DFT results

HSE06 predicts that Sc(CN2)F (C2/c) has a computed direct band gap of 4.93 eV, a volumetric mass density of 2.48 g cm⁻³ and a signed distance to the hull of all other phases (positive above) of 16 meV atom⁻¹.